First-principles data

Within Boltzmann equation in the hybrid HSE06, Ba6ThO8 in Fm-3m, #225 is found to have a mean fractional phonon linewidth ⟨Γ/ω⟩ at T = 300 K from HSE06 of 9.0 %.